| Formula | Space group | Functional | Result |
|---|---|---|---|
| hcp lanthanum | P6<sub>3</sub>/mmc, hexagonal | DFT (r2SCAN) | unit cell volume 75.84 Å³; number of atoms in the cell 2 |
| In2Al3NP4 | R3m | GFN1-xTB (tight binding) | unit cell volume (hexagonal axes) 652.5 Å³; number of atoms in the cell 30 |